DFT results

Within HSE06 + spin-orbit coupling, MgHg2S3 (space group No. 44) is found to have an undoped electrical conductivity over relaxation time at 900 K of 0.00046 ×10¹⁸ per Ω m s.
PtGe2Te2Se2 (space group No. 12) was studied in HSE06 + spin-orbit coupling, where its undoped conductivity-to-relaxation-time ratio in the third most conductive principal direction at 300 K equals 0.00063 ×10¹⁸ per Ω m s, its undoped conductivity-to-relaxation-time ratio in the third most conductive principal direction at 600 K equals 0.095 ×10¹⁸ per Ω m s and its undoped conductivity-to-relaxation-time ratio in the third most conductive principal direction at 900 K equals 0.73 ×10¹⁸ per Ω m s.
CuScTe2 (space group No. 160) was studied in r2SCAN + spin-orbit coupling (remark: The undoped crystal's own electrons and holes change the coefficient by 10 μV/K or more up to 10¹⁹ per cm³ at 300 K, up to 10²⁰ at 600 K and up to 10²⁰ at 900 K, and the second set's often at heavier doping and lower temperature too. Those values, of which some even have their sign reversed, hang on the overlap, and on giving electrons and holes the same relaxation time. r2SCAN can close a real gap. HSE06 gives these bands a gap of 0.40 eV), where its σ_aa/τ at zero doping and T = 300 K equals 3.0 ×10¹⁸ per Ω m s, its σ_aa/τ at zero doping and T = 600 K equals 6.9 ×10¹⁸ per Ω m s, its σ_aa/τ at zero doping and T = 900 K equals 12 ×10¹⁸ per Ω m s, its relaxation-time-normalized electrical conductivity of the undoped crystal parallel to the c axis at 300 K equals 1.7 ×10¹⁸ per Ω m s, its relaxation-time-normalized electrical conductivity of the undoped crystal parallel to the c axis at 600 K equals 5.1 ×10¹⁸ per Ω m s and its relaxation-time-normalized electrical conductivity of the undoped crystal parallel to the c axis at 900 K equals 9.2 ×10¹⁸ per Ω m s.
AgBi2InS5 (space group No. 36) was studied in r2SCAN + spin-orbit coupling (remark: The undoped crystal's own electrons and holes change the coefficient by 10 μV/K or more up to 10¹⁸ per cm³ at 900 K, and the second set's often at heavier doping and lower temperature too. Those values hang on the gap, and on giving electrons and holes the same relaxation time. r2SCAN usually makes a gap too narrow. HSE06 gives these bands a gap of 1.51 eV), where its σ_aa/τ at zero doping and T = 600 K equals 0.0011 ×10¹⁸ per Ω m s, its σ_aa/τ at zero doping and T = 900 K equals 0.044 ×10¹⁸ per Ω m s, its intrinsic σ/τ along b at 600 K equals 0.00011 ×10¹⁸ per Ω m s, its intrinsic σ/τ along b at 900 K equals 0.0043 ×10¹⁸ per Ω m s, its relaxation-time-normalized electrical conductivity of the undoped crystal parallel to the c axis at 600 K equals 0.00018 ×10¹⁸ per Ω m s and its relaxation-time-normalized electrical conductivity of the undoped crystal parallel to the c axis at 900 K equals 0.0055 ×10¹⁸ per Ω m s.
Hf2CuGe4 (space group No. 63) was studied in r2SCAN + spin-orbit coupling (remark: The undoped crystal's own electrons and holes change the coefficient by 10 μV/K or more up to 10²¹ per cm³ at 300 K, up to 10²¹ at 600 K and up to 10²¹ at 900 K, and the second set's often at heavier doping and lower temperature too. Those values hang on the overlap, and on giving electrons and holes the same relaxation time), where its undoped electrical conductivity over relaxation time at 300 K equals 230 ×10¹⁸ per Ω m s, its undoped electrical conductivity over relaxation time at 600 K equals 230 ×10¹⁸ per Ω m s and its undoped electrical conductivity over relaxation time at 900 K equals 230 ×10¹⁸ per Ω m s.
BiPdSbO6 (space group No. 149) was studied in HSE06 + spin-orbit coupling, where its σ_aa/τ at zero doping and T = 900 K equals 0.00018 ×10¹⁸ per Ω m s and its relaxation-time-normalized electrical conductivity of the undoped crystal parallel to the c axis at 900 K equals 0.00022 ×10¹⁸ per Ω m s.
Ca4Sb2S (space group No. 122) was studied in r2SCAN + spin-orbit coupling, where its undoped electrical conductivity over relaxation time at 900 K equals 0.0019 ×10¹⁸ per Ω m s.
Within r2SCAN + spin-orbit coupling, TbIr3B2 (space group No. 191) (remark: The undoped crystal's own electrons and holes change the coefficient by 10 μV/K or more up to 10²¹ per cm³ at 300 K, up to 10²¹ at 600 K and up to 10²¹ at 900 K, and the second set's often at heavier doping and lower temperature too. Those values, of which some even have their sign reversed, hang on the overlap, and on giving electrons and holes the same relaxation time. r2SCAN can close a real gap. In the DFT code and without spin-orbit coupling, HSE06 gives these bands no gap) is found to have a σ_aa/τ at zero doping and T = 300 K of 200 ×10¹⁸ per Ω m s, a σ_aa/τ at zero doping and T = 600 K of 190 ×10¹⁸ per Ω m s, a σ_aa/τ at zero doping and T = 900 K of 190 ×10¹⁸ per Ω m s, a relaxation-time-normalized electrical conductivity of the undoped crystal parallel to the c axis at 300 K of 670 ×10¹⁸ per Ω m s, a relaxation-time-normalized electrical conductivity of the undoped crystal parallel to the c axis at 600 K of 700 ×10¹⁸ per Ω m s and a relaxation-time-normalized electrical conductivity of the undoped crystal parallel to the c axis at 900 K of 710 ×10¹⁸ per Ω m s.
Within r2SCAN+U + spin-orbit coupling, La4NiO8 (space group No. 65) (remark: The undoped crystal's own electrons and holes change the coefficient by 10 μV/K or more up to 10¹⁹ per cm³ at 900 K, and the second set's often at heavier doping and lower temperature too. Those values hang on the gap, and on giving electrons and holes the same relaxation time. HSE06 gives these bands a gap of 2.18 eV) is found to have a σ_aa/τ at zero doping and T = 600 K of 0.00037 ×10¹⁸ per Ω m s, a σ_aa/τ at zero doping and T = 900 K of 0.019 ×10¹⁸ per Ω m s, an intrinsic σ/τ along b at 600 K of 0.00025 ×10¹⁸ per Ω m s, an intrinsic σ/τ along b at 900 K of 0.012 ×10¹⁸ per Ω m s, a relaxation-time-normalized electrical conductivity of the undoped crystal parallel to the c axis at 600 K of 0.00011 ×10¹⁸ per Ω m s and a relaxation-time-normalized electrical conductivity of the undoped crystal parallel to the c axis at 900 K of 0.0060 ×10¹⁸ per Ω m s.
Cu2ZnSnTe2Se2 (space group C2) was studied in HSE06 + spin-orbit coupling, where its σ/τ in the direction of maximum conductivity at zero doping and T = 300 K equals 6.8e-05 ×10¹⁸ per Ω m s, its σ/τ in the direction of maximum conductivity at zero doping and T = 600 K equals 0.028 ×10¹⁸ per Ω m s, its σ/τ in the direction of maximum conductivity at zero doping and T = 900 K equals 0.28 ×10¹⁸ per Ω m s, its σ_2/τ (undoped, 300 K) equals 5.9e-05 ×10¹⁸ per Ω m s, its σ_2/τ (undoped, 600 K) equals 0.025 ×10¹⁸ per Ω m s and its σ_2/τ (undoped, 900 K) equals 0.26 ×10¹⁸ per Ω m s.
Within HSE06 + spin-orbit coupling, Au3SnP7 (space group No. 11) is found to have a σ/τ in the direction of maximum conductivity at zero doping and T = 300 K of 0.00040 ×10¹⁸ per Ω m s, a σ/τ in the direction of maximum conductivity at zero doping and T = 600 K of 0.099 ×10¹⁸ per Ω m s, a σ/τ in the direction of maximum conductivity at zero doping and T = 900 K of 0.77 ×10¹⁸ per Ω m s, a σ_2/τ (undoped, 300 K) of 0.00039 ×10¹⁸ per Ω m s, a σ_2/τ (undoped, 600 K) of 0.094 ×10¹⁸ per Ω m s and a σ_2/τ (undoped, 900 K) of 0.70 ×10¹⁸ per Ω m s.
Within HSE06 + spin-orbit coupling, In4Se3 (space group Pnnm) is found to have a σ_aa/τ at zero doping and T = 300 K of 1.1e-05 ×10¹⁸ per Ω m s, a σ_aa/τ at zero doping and T = 600 K of 0.0083 ×10¹⁸ per Ω m s, a σ_aa/τ at zero doping and T = 900 K of 0.10 ×10¹⁸ per Ω m s, an intrinsic σ/τ along b at 300 K of 2e-05 ×10¹⁸ per Ω m s, an intrinsic σ/τ along b at 600 K of 0.014 ×10¹⁸ per Ω m s and an intrinsic σ/τ along b at 900 K of 0.16 ×10¹⁸ per Ω m s.
Within r2SCAN + spin-orbit coupling, FePSe (space group No. 14) (remark: The undoped crystal's own electrons and holes change the coefficient by 10 μV/K or more up to 10¹⁹ per cm³ at 900 K, and the second set's often at heavier doping and lower temperature too. Those values, of which some even have their sign reversed, hang on the gap, and on giving electrons and holes the same relaxation time. r2SCAN usually makes a gap too narrow) is found to have an undoped electrical conductivity over relaxation time at 600 K of 0.00025 ×10¹⁸ per Ω m s and an undoped electrical conductivity over relaxation time at 900 K of 0.018 ×10¹⁸ per Ω m s.
Cu2CdGeTeS3 (space group No. 8) was studied in r2SCAN + spin-orbit coupling (remark: The undoped crystal's own electrons and holes change the coefficient by 10 μV/K or more up to 10¹⁸ per cm³ at 600 K and up to 10¹⁹ at 900 K, and the second set's often at heavier doping and lower temperature too. Those values, of which some even have their sign reversed, hang on the gap, and on giving electrons and holes the same relaxation time. r2SCAN usually makes a gap too narrow. HSE06 gives these bands a gap of 1.17 eV), where its undoped conductivity-to-relaxation-time ratio in the third most conductive principal direction at 300 K equals 8.7e-05 ×10¹⁸ per Ω m s, its undoped conductivity-to-relaxation-time ratio in the third most conductive principal direction at 600 K equals 0.033 ×10¹⁸ per Ω m s and its undoped conductivity-to-relaxation-time ratio in the third most conductive principal direction at 900 K equals 0.29 ×10¹⁸ per Ω m s.
clausthalite (lead selenide) was studied in HSE06 + spin-orbit coupling, where its undoped electrical conductivity over relaxation time at 300 K equals 0.077 ×10¹⁸ per Ω m s, its undoped electrical conductivity over relaxation time at 600 K equals 0.81 ×10¹⁸ per Ω m s and its undoped electrical conductivity over relaxation time at 900 K equals 2.4 ×10¹⁸ per Ω m s.
AgInS2 (space group Pna21) was studied in HSE06 + spin-orbit coupling, where its σ_aa/τ at zero doping and T = 900 K equals 0.00028 ×10¹⁸ per Ω m s, its intrinsic σ/τ along b at 900 K equals 0.00026 ×10¹⁸ per Ω m s and its relaxation-time-normalized electrical conductivity of the undoped crystal parallel to the c axis at 900 K equals 0.00030 ×10¹⁸ per Ω m s.
Li3Ag2Ge3 (space group No. 224) was studied in HSE06 + spin-orbit coupling, where its undoped electrical conductivity over relaxation time at 300 K equals 390 ×10¹⁸ per Ω m s, its undoped electrical conductivity over relaxation time at 600 K equals 420 ×10¹⁸ per Ω m s and its undoped electrical conductivity over relaxation time at 900 K equals 450 ×10¹⁸ per Ω m s.
Within HSE06 + spin-orbit coupling, BaSr2Sb2 (space group No. 164) is found to have an undoped electrical conductivity over relaxation time at 900 K of 0.00053 ×10¹⁸ per Ω m s.
Within r2SCAN + spin-orbit coupling, Ca3Rh8B6 (space group No. 69) (remark: The undoped crystal's own electrons and holes change the coefficient by 10 μV/K or more up to 10²¹ per cm³ at 300 K, up to 10²¹ at 600 K and up to 10²¹ at 900 K, and the second set's often at heavier doping and lower temperature too. Those values, of which some even have their sign reversed, hang on the overlap, and on giving electrons and holes the same relaxation time. r2SCAN can close a real gap) is found to have a relaxation-time-normalized electrical conductivity of the undoped crystal parallel to the c axis at 300 K of 210 ×10¹⁸ per Ω m s, a relaxation-time-normalized electrical conductivity of the undoped crystal parallel to the c axis at 600 K of 210 ×10¹⁸ per Ω m s and a relaxation-time-normalized electrical conductivity of the undoped crystal parallel to the c axis at 900 K of 200 ×10¹⁸ per Ω m s.
cassiterite (tin dioxide) was studied in r2SCAN + spin-orbit coupling, where its undoped electrical conductivity over relaxation time at 900 K equals 9.1e-05 ×10¹⁸ per Ω m s.
Within r2SCAN + spin-orbit coupling, CdGaSbTe (space group No. 160) (remark: The undoped crystal's own electrons and holes change the coefficient by 10 μV/K or more up to 10¹⁸ per cm³ at 300 K, up to 10¹⁹ at 600 K and up to 10¹⁹ at 900 K, and the second set's often at heavier doping and lower temperature too. Those values, of which some even have their sign reversed, hang on the gap, and on giving electrons and holes the same relaxation time. r2SCAN usually makes a gap too narrow. HSE06 gives these bands a gap of 0.41 eV) is found to have an undoped electrical conductivity over relaxation time at 300 K of 0.065 ×10¹⁸ per Ω m s, an undoped electrical conductivity over relaxation time at 600 K of 0.47 ×10¹⁸ per Ω m s and an undoped electrical conductivity over relaxation time at 900 K of 1.2 ×10¹⁸ per Ω m s.
Ag2SnTeS2 (space group No. 36) was studied in HSE06 + spin-orbit coupling, where its σ_aa/τ at zero doping and T = 600 K equals 0.00010 ×10¹⁸ per Ω m s, its σ_aa/τ at zero doping and T = 900 K equals 0.0059 ×10¹⁸ per Ω m s, its intrinsic σ/τ along b at 600 K equals 0.00013 ×10¹⁸ per Ω m s, its intrinsic σ/τ along b at 900 K equals 0.0077 ×10¹⁸ per Ω m s, its relaxation-time-normalized electrical conductivity of the undoped crystal parallel to the c axis at 600 K equals 0.00016 ×10¹⁸ per Ω m s and its relaxation-time-normalized electrical conductivity of the undoped crystal parallel to the c axis at 900 K equals 0.0093 ×10¹⁸ per Ω m s.
Ag2As3 (space group No. 12) was studied in r2SCAN + spin-orbit coupling (remark: The undoped crystal's own electrons and holes change the coefficient by 10 μV/K or more up to 10¹⁹ per cm³ at 600 K and up to 10²⁰ at 900 K, and the second set's often at heavier doping and lower temperature too. Those values, of which some even have their sign reversed, hang on the gap, and on giving electrons and holes the same relaxation time. r2SCAN usually makes a gap too narrow. HSE06 gives these bands a gap of 0.75 eV), where its σ/τ in the direction of maximum conductivity at zero doping and T = 300 K equals 0.0025 ×10¹⁸ per Ω m s, its σ/τ in the direction of maximum conductivity at zero doping and T = 600 K equals 0.40 ×10¹⁸ per Ω m s, its σ/τ in the direction of maximum conductivity at zero doping and T = 900 K equals 2.8 ×10¹⁸ per Ω m s, its σ_2/τ (undoped, 300 K) equals 0.0017 ×10¹⁸ per Ω m s, its σ_2/τ (undoped, 600 K) equals 0.26 ×10¹⁸ per Ω m s and its σ_2/τ (undoped, 900 K) equals 1.6 ×10¹⁸ per Ω m s.
Within r2SCAN + spin-orbit coupling, CuAlTeS (space group No. 24) (remark: The undoped crystal's own electrons and holes change the coefficient by 10 μV/K or more up to 10¹⁸ per cm³ at 900 K, and the second set's often at heavier doping and lower temperature too. Those values hang on the gap, and on giving electrons and holes the same relaxation time. r2SCAN usually makes a gap too narrow. HSE06 gives these bands a gap of 1.65 eV) is found to have an undoped electrical conductivity over relaxation time at 600 K of 8.9e-05 ×10¹⁸ per Ω m s and an undoped electrical conductivity over relaxation time at 900 K of 0.0073 ×10¹⁸ per Ω m s.
Within HSE06 + spin-orbit coupling, antiperovskite Sr3PbO (space group No. 221) is found to have an undoped electrical conductivity over relaxation time at 300 K of 0.88 ×10¹⁸ per Ω m s, an undoped electrical conductivity over relaxation time at 600 K of 3.1 ×10¹⁸ per Ω m s and an undoped electrical conductivity over relaxation time at 900 K of 5.9 ×10¹⁸ per Ω m s.
Cu2InBSe4 (space group No. 82) was studied in r2SCAN + spin-orbit coupling (remark: The undoped crystal's own electrons and holes change the coefficient by 10 μV/K or more up to 10¹⁸ per cm³ at 900 K, and the second set's often at heavier doping and lower temperature too. Those values hang on the gap, and on giving electrons and holes the same relaxation time. r2SCAN usually makes a gap too narrow. HSE06 gives these bands a gap of 1.63 eV), where its σ_aa/τ at zero doping and T = 600 K equals 0.0010 ×10¹⁸ per Ω m s, its σ_aa/τ at zero doping and T = 900 K equals 0.037 ×10¹⁸ per Ω m s, its relaxation-time-normalized electrical conductivity of the undoped crystal parallel to the c axis at 600 K equals 0.00088 ×10¹⁸ per Ω m s and its relaxation-time-normalized electrical conductivity of the undoped crystal parallel to the c axis at 900 K equals 0.032 ×10¹⁸ per Ω m s.
Within r2SCAN + spin-orbit coupling, ZnSn2O5 (space group No. 63) is found to have a σ_aa/τ at zero doping and T = 900 K of 0.00042 ×10¹⁸ per Ω m s, an intrinsic σ/τ along b at 900 K of 0.00042 ×10¹⁸ per Ω m s and a relaxation-time-normalized electrical conductivity of the undoped crystal parallel to the c axis at 900 K of 0.00067 ×10¹⁸ per Ω m s.
Within HSE06 + spin-orbit coupling, copper(I) vanadate (space group No. 121) is found to have a σ_aa/τ at zero doping and T = 900 K of 0.00017 ×10¹⁸ per Ω m s and a relaxation-time-normalized electrical conductivity of the undoped crystal parallel to the c axis at 900 K of 0.00014 ×10¹⁸ per Ω m s.
silver antimony telluride (space group No. 166) was studied in HSE06 + spin-orbit coupling, where its σ_aa/τ at zero doping and T = 300 K equals 55 ×10¹⁸ per Ω m s, its σ_aa/τ at zero doping and T = 600 K equals 70 ×10¹⁸ per Ω m s, its σ_aa/τ at zero doping and T = 900 K equals 88 ×10¹⁸ per Ω m s, its relaxation-time-normalized electrical conductivity of the undoped crystal parallel to the c axis at 300 K equals 55 ×10¹⁸ per Ω m s, its relaxation-time-normalized electrical conductivity of the undoped crystal parallel to the c axis at 600 K equals 70 ×10¹⁸ per Ω m s and its relaxation-time-normalized electrical conductivity of the undoped crystal parallel to the c axis at 900 K equals 89 ×10¹⁸ per Ω m s.
TaNiB2 (space group Pnma) was studied in HSE06 + spin-orbit coupling, where its undoped electrical conductivity over relaxation time at 300 K equals 230 ×10¹⁸ per Ω m s, its undoped electrical conductivity over relaxation time at 600 K equals 230 ×10¹⁸ per Ω m s and its undoped electrical conductivity over relaxation time at 900 K equals 230 ×10¹⁸ per Ω m s.
Zn3In2Te6 (space group No. 146) was studied in r2SCAN + spin-orbit coupling (remark: The undoped crystal's own electrons and holes change the coefficient by 10 μV/K or more up to 10¹⁸ per cm³ at 900 K, and the second set's often at heavier doping and lower temperature too. Those values hang on the gap, and on giving electrons and holes the same relaxation time. r2SCAN usually makes a gap too narrow. HSE06 gives these bands a gap of 1.25 eV), where its σ_aa/τ at zero doping and T = 600 K equals 0.00031 ×10¹⁸ per Ω m s, its σ_aa/τ at zero doping and T = 900 K equals 0.013 ×10¹⁸ per Ω m s, its relaxation-time-normalized electrical conductivity of the undoped crystal parallel to the c axis at 600 K equals 0.00020 ×10¹⁸ per Ω m s and its relaxation-time-normalized electrical conductivity of the undoped crystal parallel to the c axis at 900 K equals 0.0080 ×10¹⁸ per Ω m s.
Within r2SCAN + spin-orbit coupling, Sr5Sb3F (space group No. 140) (remark: The undoped crystal's own electrons and holes change the coefficient by 10 μV/K or more up to 10¹⁸ per cm³ at 900 K, and the second set's often at heavier doping and lower temperature too. Those values hang on the gap, and on giving electrons and holes the same relaxation time. r2SCAN usually makes a gap too narrow. HSE06 gives these bands a gap of 0.99 eV) is found to have a σ_aa/τ at zero doping and T = 600 K of 0.0023 ×10¹⁸ per Ω m s, a σ_aa/τ at zero doping and T = 900 K of 0.059 ×10¹⁸ per Ω m s, a relaxation-time-normalized electrical conductivity of the undoped crystal parallel to the c axis at 600 K of 0.00089 ×10¹⁸ per Ω m s and a relaxation-time-normalized electrical conductivity of the undoped crystal parallel to the c axis at 900 K of 0.022 ×10¹⁸ per Ω m s.